{"compound": "CaCdRuZn3", "space_group": "R3m", "method": "r2SCAN meta-GGA", "cell volume (hexagonal axes, Z = 3) [Å³]": 309.7}
{"compound": "HfTaSi", "space_group": "Ima2", "method": "DFT (PBE)", "cell volume [Å³]": 208.3, "number of atoms in the cell": 12, "volume per atom [Å³]": 17.36}
{"compound": "Pd3AgCu2", "space_group": "P-3m1", "method": "DFT (PBEsol)", "unit-cell volume [Å³]": 83.44, "number of formula units Z": 1}
{"compound": "HfPdAu", "space_group": "I4mm", "method": "r2SCAN meta-GGA", "conventional cell volume [Å³]": 105.2, "number of formula units Z": 2}
{"compound": "In31GaSe32S16", "space_group": "Cm", "method": "HSEsol", "unit cell volume (160 atoms) [Å³]": 5242}
{"compound": "lautite (CuAsS)", "space_group": "Pnma", "method": "DFT (PBE)", "conventional cell volume [Å³]": 240.7, "number of atoms in the cell": 12, "volume per atom [Å³]": 20.06}
{"compound": "CaIn2O2", "space_group": "P-3m1", "method": "r2SCAN meta-GGA", "unit cell volume (5 atoms) [Å³]": 97.20}
{"compound": "alpha-Cr2O3", "method": "rigid-ion Morse (force field)", "volume of the conventional unit cell (hexagonal axes) [Å³]": 294.5, "number of formula units Z": 6}